First-principles data

r²SCAN+rVV10 run on yttrium aluminum telluride Y6AlTe2 in No. 189 finished: nearest neighbours (Y–Al) = 2.95 Å, nearest neighbours (Y–Te) = 3.16 Å